Simulation summary

Task: estimate the DFT-PBEsol result for CoPtNi (P4/nmm) (remark: doubtful; another spin order may be lower).
Answer: net magnetic moment per formula unit 2.66 μB

Task: estimate the r2SCAN+rVV10 result for P4Se3 (tetraphosphorus triselenide) (Pnma, #62).
Answer: net magnetic moment per formula unit 0.00 μB